We ran r2SCAN meta-GGA on SrCoRuSi<sub>2</sub> (space group I-4m2, tetragonal) and found that its ε′(633 nm) is 3.8 and its optical dielectric constant (imaginary part, 633 nm) is 13.